| Formula | Symmetry | Theory | Remark | Net magnetic moment [μB/formula unit] |
|---|---|---|---|---|
| Mg2GeSiN4 | #7 | r²SCAN | - | 0.00 |
| Bi2Mg6O9 | P-1 | r2SCAN+U | - | 0.00 |
| Cu(CO2)(BF4) | #5 | r2SCAN+U+rVV10 | - | 0.00 |
| CrAgAl2 | P4/mmm | r²SCAN | - | 1.15 |
| rhombohedral CsGeBr3 | #160 | PBE | - | 0.00 |
| spinel ZnFe2O4 | Fd-3m | r²SCAN | - | 0.00 |
| Fe6CoSi7 | #123 | r²SCAN | another spin order may be lower | 1.09 |
| SnO(SO4) | #62 | HSE06 | - | 0.00 |
| Ca4PuZr3N8 | #166 | r²SCAN | - | 4.0 |
| HfCrNbN3 | I4mm | LAK | another spin order may be lower | 2.30 |
| SrZn(SO3)2 | P21/c | r²SCAN | - | 0.00 |
| VPd5Te | #123 | TM | - | 0.00 |
| Cs2HfF6 | Fm-3m | PBE0 | - | 0.00 |
| CuAgMnSbS4 | #82 | r²SCAN | another spin order may be lower | 4.07 |
| Cu3Au-type PtNi3 | - | r²SCAN | - | 2.81 |
| VTe2 | #187 | r2SCAN+rVV10 | other calculations of this phase find no net moment | 1.00 |
| PbLu2UO8 | I-4m2 | HSE06 | - | 0.00 |
| TaMnRh2 | #123 | LDA | another spin order may be lower | 3.79 |
| SrInRhO4 | P21/c | r²SCAN | - | 0.00 |
| MoTcO5 | C2/c | r²SCAN | - | 0.00 |
| PdPtCu2 | #225 | r²SCAN | - | 0.00 |
| K3NpO4(OH)2 | Pccn | r²SCAN | - | 0.00 |
| FeCoRhGa | #216 | r²SCAN | - | 5.0 |
| Hf3(BO3)4 | #220 | r²SCAN | - | 0.00 |
| Na3CaCe2S6 | C2/m | r²SCAN | - | 0.00 |
| Ca4TeS3 | #139 | r²SCAN | - | 0.00 |
| Cs7GaP8O24 | P1 | r2SCAN+rVV10 | - | 0.00 |
| Ba2CrTaO6 | Fm-3m | r2SCAN+U | - | 0.00 |
| Zn4TeS3 | #160 | r²SCAN | - | 0.00 |
| NbRuB3 | #63 | r²SCAN | - | 0.00 |
| EuPdZnAl2 | #42 | r²SCAN | another spin order may be lower | 6.96 |
| Lu3AlO6 | #206 | r²SCAN | - | 0.00 |